First-principles data

compound; symmetry; system; method; surface energy γ [J/m^2]
Sc2Zn3; Cmcm; (010) surface, ending in Sc over Zn; DFT-r2SCAN; 1.29
NbEuO₃(110) slab; Imma; outermost layer a half layer of Nb, subsurface O; DFT-r2SCAN; 1.33
Ba₅Ru₂O₁₁(130) slab; C2/c; -; DFT-r2SCAN; 0.79
ZrHf₂N(10-12) slab; P6₃/mmc; -; DFT-r2SCAN; 1.93